DFT results

When alpha-ZrI₂ (P2₁/m, #11) is calculated with r2SCAN+rVV10 (remark: or more), the m*_e along the heaviest axis is 50 m_0. We ran a calculation of effective masses (r2SCAN on HSE06's structure, without spin-orbit coupling) on NaLaPdO₃ (C2/m, #12) (remark: or more) and found that its m*_e along the heaviest axis is 50 m_0 and its hole effective mass in the heaviest direction is 50 m_0.